Computed values

- Nb-Ga-Sn compound Nb6GaSn (space group Pm-3), in the Nb6AlGa lattice: DFT-r2SCAN density of electronic states g(E) within roughly 0.2 eV on either side of the Fermi level 1.374 states/eV per atom
- tantalum palladium nickel silicide Ta2PdNiSi4 (space group Pm): DFT (LDA) density of electronic states g(E) within roughly 0.2 eV on either side of the Fermi level 0.428 states/eV per atom
- Mo-Ru-Al compound MoRu3Al2 (space group P4/mmm): DFT-HSE06 density of electronic states g(E) within roughly 0.2 eV on either side of the Fermi level 0.356 states/eV per atom, Voigt–Reuss–Hill shear modulus 114.5 GPa, isotropic Young's modulus in the Voigt–Reuss–Hill (VRH) scheme 297.5 GPa, C11 345.7 GPa, C12 199.2 GPa, C13 177.7 GPa
- Pt-Sn compound Pt2Sn3 (space group P21/m), (010) in-plane biaxial strain of +3%, no out-of-plane cell relaxation: r²SCAN+rVV10 density of electronic states g(E) within roughly 0.2 eV on either side of the Fermi level 0.397 states/eV per atom
- NbAuLi (space group Cmme): optB88-vdW density of electronic states g(E) within roughly 0.2 eV on either side of the Fermi level 0.469 states/eV per atom
- Mg-La-Y-Ir compound Mg3LaY2Ir3 (space group Amm2), (010) surface plane, film thickness 18.8 Å: r²SCAN+SOC density of electronic states g(E) within roughly 0.2 eV on either side of the Fermi level 0.435 states/eV per atom
- TiMoGe2Si2 (space group Amm2), [001] axis strained uniaxially by -1%: DFT-PBEsol density of electronic states g(E) within roughly 0.2 eV on either side of the Fermi level 0.418 states/eV per atom, total energy per atom referenced to zero strain 1.494 meV/atom, uniaxial tensile stress (negative in compression) -3.275 GPa
- Mn-Ga-Al compound MnGa2Al6 (space group P-62m): AM05 (remark: doubtful) density of electronic states g(E) within roughly 0.2 eV on either side of the Fermi level 0.329 states/eV per atom
- alpha-elemental magnesium, (0001) plane strained biaxially by +3%: DFT (LDA) density of electronic states g(E) within roughly 0.2 eV on either side of the Fermi level 0.396 states/eV per atom, average Fermi velocity 10.15 10⁵ m/s
- Rh-Pt-Ni compound Rh3Pt2Ni (space group P3m1): DFT-r2SCAN (remark: not the ground state) density of electronic states g(E) within roughly 0.2 eV on either side of the Fermi level 1.216 states/eV per atom, spin polarisation near the Fermi level -4.09 %, largest single-site spin moment (m_max) 1.100 μ_B
- Ti-Pt compound TiPt3 (space group I4/mmm): DFT-HSE06 density of electronic states g(E) within roughly 0.2 eV on either side of the Fermi level 0.371 states/eV per atom, average Fermi velocity 5.213 10⁵ m/s
- Zr-Nb-Mo compound ZrNb2Mo2 (space group Cmcm), (001) surface plane, film thickness 4.7 Å: BEEF-vdW density of electronic states g(E) within roughly 0.2 eV on either side of the Fermi level 1.256 states/eV per atom
- Zr-Zn-Al compound Zr2ZnAl (space group Amm2), (010) surface plane, film thickness 6.7 Å: r²SCAN+rVV10+SOC density of electronic states g(E) within roughly 0.2 eV on either side of the Fermi level 0.865 states/eV per atom
- Co5Ag3 (space group P3m1), no spin: HLE17 density of electronic states g(E) within roughly 0.2 eV on either side of the Fermi level 2.232 states/eV per atom
- titanium gold carbide Ti2AuC (space group R3m): r²SCAN+SOC density of electronic states g(E) within roughly 0.2 eV on either side of the Fermi level 0.980 states/eV per atom, average Fermi velocity 1.740 10⁵ m/s
- Mn-Co compound MnCo5 (space group P-62m): DFT-r2SCAN density of electronic states g(E) within roughly 0.2 eV on either side of the Fermi level 0.792 states/eV per atom, spin polarisation near the Fermi level -65.87 %, largest single-site spin moment (m_max) 3.458 μ_B
- TaCrC (space group P3m1), -0.75% biaxial strain in the (11-20) plane: DFT-PBEsol density of electronic states g(E) within roughly 0.2 eV on either side of the Fermi level 0.425 states/eV per atom, average Fermi velocity 3.981 10⁵ m/s, total energy per atom referenced to zero strain 2.316 meV/atom, average in-plane stress (tensile positive) -4.327 GPa
- Al4N3As (space group Pmm2): HSE12s density of electronic states g(E) within roughly 0.2 eV on either side of the Fermi level 0.093 states/eV per atom
- Sr-Cd-Bi compound SrCd5Bi4 (space group P-3m1), [11-20] axis strained uniaxially by -1%: DFT-HSE06 density of electronic states g(E) within roughly 0.2 eV on either side of the Fermi level 0.181 states/eV per atom
- Li-Nb-Pt compound LiNbPt2 (space group P4/mmm), (001) plane strained biaxially by +2%: BEEF-vdW density of electronic states g(E) within roughly 0.2 eV on either side of the Fermi level 0.660 states/eV per atom, average Fermi velocity 4.890 10⁵ m/s, total energy per atom referenced to zero strain 6.902 meV/atom, average in-plane stress (tensile positive) 2.952 GPa
- Ga3AlAsBi3 (space group Pmm2): TPSS density of electronic states g(E) within roughly 0.2 eV on either side of the Fermi level 0.052 states/eV per atom
- tantalum molybdenum nitride TaMo3N4 (space group P-3m1): HSE12s density of electronic states g(E) within roughly 0.2 eV on either side of the Fermi level 0.271 states/eV per atom
- SrCaFeSnO6 (space group F-43m): LDA+U density of electronic states g(E) within roughly 0.2 eV on either side of the Fermi level 0.160 states/eV per atom, spin polarisation near the Fermi level 86.18 %, largest single-site spin moment (m_max) 3.725 μ_B
- Ta4Mo3 (space group P6/mmm): DFT-r2SCAN density of electronic states g(E) within roughly 0.2 eV on either side of the Fermi level 0.880 states/eV per atom, Voigt–Reuss–Hill shear modulus 61.29 GPa, isotropic Young's modulus in the Voigt–Reuss–Hill (VRH) scheme 168.6 GPa, C11 338.1 GPa, C12 205.6 GPa, C13 148.4 GPa